Simulation summary

Formula; Symmetry; Functional; Result
ThB2O5; C2/c; r2SCAN meta-GGA; "cell volume V 813.4 Å³; number of atoms in the cell 64"
C36H26Cl2N2O8; #2; r2SCAN+rVV10; "cell volume V (Z = 1) 723.0 Å³; volume per atom 9.770 Å³"
magnesium zinc sulfide (MgZn2S3); #36; HSE06+D3; cell volume V (24 atoms) 482.2 Å³
BeHg3Se2Te2; #25; AM05; "cell volume V 228.8 Å³; number of formula units Z 1"
calcium tin sulfide (CaSnS3); #62; r2SCAN meta-GGA; "cell volume V 447.8 Å³; number of formula units Z 4"
Ta2VCo6Ni3; R3m; SevenNet-0 (machine-learned potential); "cell volume V (hexagonal axes, Z = 3) 424.8 Å³; volume per atom 11.80 Å³"
MgIr2In; Fm-3m; PET-OMat-S (machine-learned potential); "cell volume V 258.5 Å³; number of atoms in the cell 16; volume per atom 16.16 Å³"
Be3Se2S; C2/m; PET-OMat-S+D3(BJ) (machine-learned potential); cell volume V (Z = 4) 405.4 Å³
ordered Hf0.5Zr0.5O2; #59; GGA-PBE; cell volume V (12 atoms) 136.6 Å³
YCoRuGa2 intermetallic; #119; r2SCAN meta-GGA; cell volume V (Z = 2) 170.3 Å³
SSeY; #1; r2SCAN meta-GGA; cell volume V (Z = 2) 148.8 Å³
LaIrZn2; Cmcm; r2SCAN meta-GGA; "cell volume V 316.2 Å³; number of atoms in the cell 16"
CsRbNa2Cd2O4; C2; SevenNet-0 (machine-learned potential); "cell volume V (20 atoms) 387.2 Å³; volume per atom 19.36 Å³"
K3Ti3I14; P-1; r2SCAN+rVV10; cell volume V (20 atoms) 791.4 Å³
NbTa2C2; R-3m; vdW-DF3-opt1; "cell volume V (hexagonal axes) 190.2 Å³; number of formula units Z 3"
AgBSe2; #9; GGA-PBEsol; "cell volume V 355.8 Å³; number of atoms in the cell 16"